First-principles data

We ran DFT-PBEsol on an Ag_Ta center in Ta2GaC MAX phase (P63/mmc) (site fraction 1/16) and found that its density of states N(E) averaged over approximately EF ± 0.4 eV is 0.350 states/eV per atom.

When tetragonal Cs2Ce(AsO4)2 (I41/amd) is calculated with DFT-HSE06, the calculated direct band gap is 3.05 eV, the calculated Eg (with SOC) is 2.93 eV and the calculated smallest direct gap including spin–orbit coupling (SOC) is 2.93 eV.